First-principles data

At the r²SCAN level, V₃Re (space group Fm3̄m, #225) (remark: the magnetic order is undecided) shows a largest atom-resolved magnetic moment of 0.15 μ_B, a magnetisation μ0M of 0.04 T, a magnitude of the spin polarization at the Fermi level of 10 % and an energy change from FM to the most stable non-FM ordering of 0.0 meV per magnetic atom. According to r²SCAN, Ga₇Ti(BF₄)₈ (space group P1, #1) has a largest atom-resolved magnetic moment of 1.44 μ_B, a magnetisation μ0M of 0.00 T and an energy change from FM to the most stable non-FM ordering of -1 meV per magnetic atom. At the r²SCAN level, Cu₇O₃ (space group Pmmm, #47) shows a largest atom-resolved magnetic moment of 0.58 μ_B, a magnetisation μ0M of 0.00 T, a magnitude of the spin polarization at the Fermi level of 0.00 % and an energy change from FM to the most stable non-FM ordering of -38 meV per magnetic atom. According to r²SCAN, Fe₂SBr₂ (space group C2, #5) has a largest atom-resolved magnetic moment of 3.34 μ_B, a magnetisation μ0M of 0.00 T and an energy change from FM to the most stable non-FM ordering of -117 meV per magnetic atom. According to r²SCAN+U, NiGe2O5 (space group P-1) has a largest atom-resolved magnetic moment of 1.69 μ_B, a magnetisation μ0M of 0.00 T and an energy change from FM to the most stable non-FM ordering of -11 meV per magnetic atom.